[HSE06] PbSiC (No. 8): lowest zone-centre optic mode frequency (negative when imaginary) = -45.31 cm^-1
[r²SCAN+rVV10 with HSE06 band edges] Cmcm YGe(010) on Pmn21 Cu2MgSiSe4(010) (remark: this method failed a lab check: a barrier's change between two metals on one substrate): barrier height Φ_Bn = 0.993 eV, barrier height Φ_Bp = 1.12 eV
[r²SCAN+D4] Zn2CdSSe2 (No. 119): hole effective mass (harmonic mean over directions) = 0.310 m_0
[HSEsol] NiCo5 (No. 65), +1.6% uniaxial strain along [100]: DOS within ~0.2 eV of E_F = 0.330 states/eV per atom, spin polarisation in the vicinity of the Fermi level = -42.30 %, largest atomic spin magnetic moment = 2.075 μB, strain-induced change in total energy = 0.899 meV atom⁻¹, uniaxial stress σ (positive in tension) = 1.806 GPa
[r²SCAN] GaNbZr (No. 194), (10-10) facet: work function = 3.75 eV
[mBEEF] Nb2Ti (No. 63), +2% biaxial strain in the (100) plane: DOS within ~0.2 eV of E_F = 1.508 states/eV per atom
[r²SCAN+U] Mo3YLiO8 (No. 156): bulk modulus B = 127 GPa
[r²SCAN+U] W2CuLi2O8 (No. 2): Cu 3d electron count per atom (filled states) = 9.1, DOS-weighted average of E − E_VBM over occupied Cu 3d states = -3.16 eV, W 5d electron count per atom (filled states) = 3.0, DOS-weighted average of E − E_VBM over occupied W 5d states = -4.22 eV, O 2p electron count per atom (filled states) = 4.9, DOS-weighted average of E − E_VBM over occupied O 2p states = -2.59 eV
[LDA] W2C (No. 166): DOS within ~0.2 eV of E_F = 0.444 states/eV per atom, average v_F = 6.293 10⁵ m/s
[r²SCAN] Ga4Ir2ScY (No. 38): reflectance (λ = 450 nm) = 47 %, reflectance (λ = 550 nm) = 52 %, reflectance (λ = 633 nm) = 58 %, reflectance (λ = 650 nm) = 58 %
[r²SCAN] Zr3HfO (No. 221): bulk modulus B = 135 GPa
[HSE06] Tl3Np2ZrS6 (C2/m): computed E_gap = 0.15 eV
[r²SCAN] HfMo6S8 (R-3): computed E_gap = 0.48 eV
[r²SCAN+SOC] Ba5Sb4 (No. 64), conduction electrons (remark: The undoped crystal's own electrons and holes change the coefficient by 10 μV/K or more up to 10¹⁹ per cm³ at 600 K and up to 10²⁰ at 900 K, and the second set's often at heavier doping and lower temperature too. Those values, of which some even have their sign reversed, hang on the gap, and on giving electrons and holes the same relaxation time. r2SCAN usually makes a gap too narrow. HSE06 gives these bands a gap of 0.69 eV): Seebeck coefficient (1e+18 cm⁻³ doping, 300 K) = -717 uV/K, Seebeck coefficient (1e+19 cm⁻³ doping, 300 K) = -520 uV/K, Seebeck coefficient (1e+20 cm⁻³ doping, 300 K) = -324 uV/K, Seebeck coefficient (1e+21 cm⁻³ doping, 300 K) = -134 uV/K
[r²SCAN with HSE06 band edges] CaSnO3 (R-3), interstitial H (remark: further charges may be stable): number of singly occupied orbitals in the +1 charge state = 0.00, number of singly occupied orbitals in the 0 charge state = 1
[r²SCAN+U] MnGaIrO6 (C2/c): root-mean-square displacement of Mn along one axis at 298 K = 0.065 angstrom, root-mean-square displacement of Ga along one axis at 298 K = 0.068 angstrom, root-mean-square displacement of Ir along one axis at 298 K = 0.053 angstrom, root-mean-square displacement of O along one axis at 298 K = 0.072 angstrom
[r²SCAN] GaPd2Mg (No. 123): mass density = 8.431 g/cm^3, average nearest-neighbor distance ⟨d_NN⟩ = 2.664 angstrom, cell length a = 3.090 angstrom, unit cell dimension c = 6.332 angstrom, average distance from the Ga site to its 12 nearest neighbors = 2.783 angstrom
[r²SCAN with HSE06 band edges] ilmenite-type NbLiO3, niobium antisite on the lithium site (remark: further charges may be stable): number of singly occupied orbitals in the +4 charge state = 0.00, number of singly occupied orbitals in the +3 charge state = 1, number of singly occupied orbitals in the +2 charge state = 2, number of singly occupied orbitals in the +1 charge state = 3, number of singly occupied orbitals in the -2 charge state = 0.00, number of singly occupied orbitals in the -3 charge state = 1
[r²SCAN] Y3Co8 (Im-3m): E_form = -0.14 eV atom⁻¹
[r²SCAN] Li4As2O7 (No. 2): minimum arsenic–oxygen bond distance d_min = 1.66 angstrom, minimum lithium–oxygen bond distance d_min = 1.88 angstrom
[r²SCAN+rVV10] PbF2(111)–Cr(110) interface: interfacial spacing d = 1.58 angstrom
[r²SCAN+rVV10] NpAgBa2Se5 (No. 36): computed minimum direct band gap = 0.34 eV, computed E_g^SOC = 0.19 eV
[SevenNet-l3i5 (machine-learned potential)] SnGaSr2 (No. 38): lowest zone-centre optic mode frequency (negative when imaginary) = 60.62 cm^-1
[r²SCAN+SOC] ZnCaO2 (No. 152): SOC-induced valence-band spin splitting = 15 meV, linear spin-splitting coefficient for holes = 0.09 eV Å, spin splitting Δ_CB = 0.00 meV